Simulation summary

With r2SCAN, we obtain for DyCo₂B₂ in No. 139 a real part of the dielectric function at 633 nm of 2.9 and an absorptive part ε<sub>2</sub> of the complex permittivity for 633 nm light of 16.
With r2SCAN, we obtain for RhLaPN in No. 129 a real part of the dielectric function at 633 nm of 4.7 and an absorptive part ε<sub>2</sub> of the complex permittivity for 633 nm light of 7.6.
Calculations on RhIr2InB in P4/mmm with r2SCAN yield a real part of the dielectric function at 633 nm of 8.2 and an absorptive part ε<sub>2</sub> of the complex permittivity for 633 nm light of 30.
With r2SCAN, we obtain for AlNb<sub>2</sub>Sc in No. 123 a real part of the dielectric function at 633 nm of -3.2 and an absorptive part ε<sub>2</sub> of the complex permittivity for 633 nm light of 24.
Calculations on Sn<sub>2</sub>Pd<sub>2</sub>Sr in No. 139 with r2SCAN yield a real part of the dielectric function at 633 nm of -5.8 and an absorptive part ε<sub>2</sub> of the complex permittivity for 633 nm light of 7.5.
With r2SCAN, we obtain for Pd<sub>2</sub>RhSc in No. 123 a real part of the dielectric function at 633 nm of 4.0 and an absorptive part ε<sub>2</sub> of the complex permittivity for 633 nm light of 15.
Calculations on Mg5Pd4Cu in P4/mmm with r2SCAN yield a real part of the dielectric function at 633 nm of -11 and an absorptive part ε<sub>2</sub> of the complex permittivity for 633 nm light of 7.7.
With r2SCAN, we obtain for Ta5Nb4Rh2 in C2/m a real part of the dielectric function at 633 nm of -10 and an absorptive part ε<sub>2</sub> of the complex permittivity for 633 nm light of 29.
With r2SCAN, we obtain for Zn<sub>3</sub>Sc<sub>4</sub>Ge in No. 166 a real part of the dielectric function at 633 nm of 1.4 and an absorptive part ε<sub>2</sub> of the complex permittivity for 633 nm light of 20.
With r2SCAN, we obtain for SnPd<sub>6</sub>Ca<sub>2</sub> in No. 164 a real part of the dielectric function at 633 nm of -5.2 and an absorptive part ε<sub>2</sub> of the complex permittivity for 633 nm light of 17.
With r2SCAN, we obtain for Ca2Pt2InGe3 in Cm a real part of the dielectric function at 633 nm of 1.7 and an absorptive part ε<sub>2</sub> of the complex permittivity for 633 nm light of 14.
With r2SCAN, we obtain for Hg<sub>3</sub>PF<sub>6</sub> in No. 162 a real part of the dielectric function at 633 nm of -6.3 and an absorptive part ε<sub>2</sub> of the complex permittivity for 633 nm light of 0.68.
Calculations on AlNi<sub>3</sub>Mg<sub>2</sub> in No. 194 with r2SCAN yield a real part of the dielectric function at 633 nm of -8.9 and an absorptive part ε<sub>2</sub> of the complex permittivity for 633 nm light of 17.
Calculations on AlScLa<sub>2</sub> in No. 11 with r2SCAN yield a real part of the dielectric function at 633 nm of -3.8 and an absorptive part ε<sub>2</sub> of the complex permittivity for 633 nm light of 22.
With r2SCAN, we obtain for Ga<sub>2</sub>Ni<sub>3</sub>Ca in No. 191 a real part of the dielectric function at 633 nm of -9.8 and an absorptive part ε<sub>2</sub> of the complex permittivity for 633 nm light of 9.8.
With r2SCAN+rVV10, we obtain for Zr<sub>2</sub>InS<sub>4</sub> in No. 10 a real part of the dielectric function at 633 nm of 7.4 and an absorptive part ε<sub>2</sub> of the complex permittivity for 633 nm light of 3.6.
With r2SCAN, we obtain for Rh<sub>7</sub>Y<sub>3</sub>P<sub>4</sub> in No. 12 a real part of the dielectric function at 633 nm of 4.1 and an absorptive part ε<sub>2</sub> of the complex permittivity for 633 nm light of 21.
Calculations on AgBa<sub>2</sub>Te in No. 63 with r2SCAN+rVV10 yield a real part of the dielectric function at 633 nm of 2.4 and an absorptive part ε<sub>2</sub> of the complex permittivity for 633 nm light of 5.8.
With r2SCAN, we obtain for Mg2Cu3Ga2 in C2/m a real part of the dielectric function at 633 nm of -13 and an absorptive part ε<sub>2</sub> of the complex permittivity for 633 nm light of 30.
With r2SCAN, we obtain for Zn<sub>3</sub>PdMg<sub>4</sub> in No. 123 a real part of the dielectric function at 633 nm of -28 and an absorptive part ε<sub>2</sub> of the complex permittivity for 633 nm light of 15.
With r2SCAN, we obtain for Al<sub>3</sub>Dy<sub>2</sub>Si<sub>2</sub> in No. 12 a real part of the dielectric function at 633 nm of 4.9 and an absorptive part ε<sub>2</sub> of the complex permittivity for 633 nm light of 28.
Calculations on PtAs<sub>2</sub> (platinum diarsenide) in No. 58 with r2SCAN yield a real part of the dielectric function at 633 nm of 21 and an absorptive part ε<sub>2</sub> of the complex permittivity for 633 nm light of 22.
Calculations on RhPtTe<sub>6</sub> in No. 148 with r2SCAN+rVV10 yield a real part of the dielectric function at 633 nm of 0.00 and an absorptive part ε<sub>2</sub> of the complex permittivity for 633 nm light of 30.
Calculations on CaAgAl6 in P4/mmm with r2SCAN yield a real part of the dielectric function at 633 nm of 11 and an absorptive part ε<sub>2</sub> of the complex permittivity for 633 nm light of 35.